Computed values

Task: estimate the revM06 result for Hg3 Se4 Zn1 [I-42m].
Answer: unit cell volume 443.3 Å³ and number of formula units Z 2